First-principles data

thallium indium disulfide-III (space group P6_3/mmc), n-type carriers
functional: r2SCAN+SOC
remark: The undoped crystal's own electrons and holes change the coefficient by 10 μV/K or more up to 10¹⁸ per cm³ at 600 K and up to 10¹⁹ at 900 K, and the second set's often at heavier doping and lower temperature too. Those values hang on the gap, and on giving electrons and holes the same relaxation time. r2SCAN usually makes a gap too narrow. HSE06 gives these bands a gap of 0.82 eV
peak relaxation-time-normalized power factor at 300 K: 4.8 ×10¹⁰ W/(m K² s)
peak relaxation-time-normalized power factor at 600 K: 12 ×10¹⁰ W/(m K² s)
peak relaxation-time-normalized power factor at 900 K: 27 ×10¹⁰ W/(m K² s)

SmMgGa (space group P-62m), electrons
functional: hybrid DFT (HSE06)
peak relaxation-time-normalized power factor at 300 K: 3.5 ×10¹⁰ W/(m K² s)
peak relaxation-time-normalized power factor at 600 K: 11 ×10¹⁰ W/(m K² s)
peak relaxation-time-normalized power factor at 900 K: 20 ×10¹⁰ W/(m K² s)

TaAgCs2S4 (space group Fddd), n-type carriers
functional: r2SCAN+SOC
peak relaxation-time-normalized power factor at 300 K: 7.7 ×10¹⁰ W/(m K² s)
peak relaxation-time-normalized power factor at 600 K: 10 ×10¹⁰ W/(m K² s)
peak relaxation-time-normalized power factor at 900 K: 11 ×10¹⁰ W/(m K² s)

CdI2-type hafnium diselenide, mobile holes (h⁺)
functional: HSE06+SOC
peak relaxation-time-normalized power factor at 300 K: 7.6 ×10¹⁰ W/(m K² s)
peak relaxation-time-normalized power factor at 600 K: 22 ×10¹⁰ W/(m K² s)
peak relaxation-time-normalized power factor at 900 K: 37 ×10¹⁰ W/(m K² s)